compound, space group, functional, result
tetragonal MgPd2Pt, P4/mmm, optPBE-vdW, K_0 144 GPa
orthorhombic Ba3In8Mg3, Immm, DFT (r2SCAN), real part ε_1 of the complex permittivity for 633 nm light -4.8; imaginary relative permittivity (2nk) at 633 nm 27